crystal & space group & case & experiment & functional & remark & result \\
\hline
trigonal BiB$_{2}$O$_{4}$F & P3$_{2}$ & Va$_{\mathrm{F}}$, at the allowed chemical potentials that minimize its formation energy & - & r2SCAN with HSE06 band edges & further charges may be stable & defect formation energy E^f for a mid-gap Fermi level 0.23 eV \\
Rb3Nd2SmO6 & C2/m & - & - & DFT (r2SCAN) & 4f levels left out & calculated band gap 3.9 eV \\
ZnC2O4·2H2O & C2/c & - & - & r2SCAN+rVV10 & - & compression modulus 36 GPa \\
NbWZn4 & F-43m & - & - & DFT (r2SCAN) & - & average Bader volume of Nb 15.1 Å³; average Bader volume of W 19.3 Å³; average Bader volume of Zn 12.6 Å³ \\
tetragonal strontium lead oxide (Sr$_{3}$Pb$_{2}$O$_{7}$) & I4/mmm & - & - & WC & - & calculated band gap 0.3 eV \\
tetragonal Cr-Pt compound CrPt$_{3}$ & I4/mmm & spins antiparallel between neighbouring (001) planes & CrPt3 (Pm-3m): ordered moment 2.22 μB (for Cr, 300 K, ordered alloy) & DFT-PBEsol & - & mean density of states in a window of roughly ±0.4 eV centred on E$_{F}$ 1.051 states/eV per atom; largest local magnetic moment (spin contribution) 2.580 μB; ΔE vs. ferromagnetic start -72.64 meV per Cr atom \\
rhombohedral lithium platinum oxide (Li$_{8}$PtO$_{6}$) & R-3 & - & - & DFT (r2SCAN) & without LO-TO splitting & top zone-centre optical mode 664 cm⁻¹ \\
hexagonal barium strontium rhenium oxide (Ba$_{3}$SrRe$_{2}$O$_{9}$) & P6$_{3}$/m & - & - & DFT (r2SCAN) & - & vibrational free energy F$_{vib}$ at T = 50 K 51 meV atom⁻¹; vibrational free energy F$_{vib}$ at T = 100 K 48 meV atom⁻¹; vibrational free energy F$_{vib}$ at T = 200 K 34 meV atom⁻¹; vibrational free energy F$_{vib}$ at T = 298 K 10 meV atom⁻¹; vibrational free energy F$_{vib}$ at T = 600 K -101 meV atom⁻¹; vibrational free energy F$_{vib}$ at T = 1000 K -304 meV atom⁻¹ \\
monoclinic calcium gallium niobium oxide (CaGaNbO$_{5}$) & C2/c & - & - & DFT (r2SCAN) & - & DOS effective mass m$_{d}$* of the conduction band 1.0 m₀; effective conduction band density of states (300 K) 2.7e+19 per cm³; energy separation to the next conduction band 0.20 eV; hole effective mass 3.1 m₀; density of states effective mass of holes 5.1 m₀; valence-band effective DOS at room temperature 2.9e+20 per cm³ \\
BaCeI2Br2 & C2/c & - & - & r2SCAN+U & - & magnetic moment 0.0 Bohr magnetons per atom \\
monoclinic Mg-Ag-Al compound Mg$_{3}$Ag$_{2}$Al$_{4}$ & C2/m & - & - & DFT (r2SCAN) & - & ratio of absorption cross-section to particle volume for a small sphere suspended in water at wavelengths of 400 to 700 nm 8.4 μm²/μm³; ratio of absorption cross-section to particle volume for a small sphere suspended in water at wavelengths of 700 to 1350 nm 2.4 μm²/μm³ \\
W6Mo5Cr & P-1 & - & - & DFT (r2SCAN) & - & resistivity–mean free path product along the worst axis 9.45 ×10⁻¹⁶ Ω m² \\
tetragonal Pb$_{2}$NiO$_{3}$F & P4/nmm & - & - & DFT (r2SCAN) & - & calculated density 9.224 g cm⁻³; average distance from each atom to its closest neighbor 2.113 Å; length of lattice vector a 3.837 Å; ⟨d⟩ from the Pb site to its 9 NNs 2.687 Å \\
Ca2IrPd3Sn4 & P-4m2 & - & - & DFT (r2SCAN) & - & interband contribution to ε$_{2}$ at 0.5 eV 51; interband contribution to ε$_{2}$ at 0.75 eV 46; interband contribution to ε$_{2}$ at 1 eV 38; interband contribution to ε$_{2}$ at 1.25 eV 33; interband contribution to ε$_{2}$ at 1.5 eV 24; interband contribution to ε$_{2}$ at 2 eV 12 \\
cubic lanthanum gold antimonide (La$_{3}$Au$_{3}$Sb$_{4}$) & I-43d & - & - & r2SCAN+rVV10 & - & Sb NQCC (absolute value) 330 MHz; highest pure quadrupole resonance frequency of antimony 99.1 MHz \\
triclinic scandium titanium nitride (Sc$_{9}$Ti$_{4}$N$_{14}$) & P-1 & - & - & DFT (r2SCAN) & - & shear modulus μ 160 GPa; Young's modulus of elasticity 382 GPa \\
hexagonal Pr$_{3}$WO$_{6}$Cl$_{3}$ & P6$_{3}$/m & - & - & DFT (r2SCAN) & - & W-site V$_{zz}$ -49.3 ×10²¹ V/m²; asymmetry parameter η of the W EFG tensor 0.00; O-site V$_{zz}$ 3.75 ×10²¹ V/m²; asymmetry parameter η of the O EFG tensor 0.84; O NQCC (absolute value) 2.32 MHz; highest pure quadrupole resonance frequency of oxygen 0.630 MHz \\
monoclinic Mn-Pd compound MnPd$_{2}$ & C2/m & - & - & SevenNet-0 (machine-learned potential) & not the ground state; without LO-TO splitting & top zone-centre optical mode 184 cm⁻¹ \\
TiZn16Sn7Si8As32 & P-4 & (100) surface & - & DFT (r2SCAN) & - & specific surface energy 0.9 J/m2 \\
tetragonal Ag$_{2}$ZnSiO$_{4}$ & I-4 & - & - & DFT (r2SCAN) & - & NLO coefficient d$_{powder}$ 14.1 pm/V; max. d$_{SHG}$ (all polarizations parallel) 19.3 pm/V; Miller coefficient 0.482 pm/V \\
triclinic ordered Mn$_{2}$Ga$_{0.5}$Al$_{0.5}$ (010) surface & P-1 & Ga termination above Mn and, on the other side, Mn termination above Mn and Al & - & DFT (r2SCAN) & - & avg. surface energy γ$_{s}$ 1.76 J/m2; directionally averaged mean tensile surface stress f 1.1 N/m \\
monoclinic rubidium protactinium fluoride (Rb$_{4}$PaF$_{10}$) & C2/m & - & - & DFT (r2SCAN) & - & net μ$_{spin}$ (SOC) 1.00 μB per formula unit \\
cubic potassium calcium iridium hydride (KCaIrH$_{6}$) & F-43m & - & - & r2SCAN shifted to the HSE06 gap & - & long-wavelength refractive index 1.90; ε$_{∞}$ 3.62; refractive index at a wavelength of 589 nm 1.95; Abbe number (ν$_{d}$) 30; optical absorption edge at 1 μm⁻¹ (direct transitions only) 4.72 eV; calculated blueshift of the absorption onset from the bandgap 0.13 eV \\
Rh3V2O10 & P42/mnm & - & - & DFT (r2SCAN) & - & compression modulus 252 GPa \\